DFT results

CuGaGeS4 [I-4] by ensemble Monte Carlo (on r²SCAN's valleys corrected by HSE06) => electron drift velocity under an applied field of 100 kV/cm 0.73 10⁷ cm/s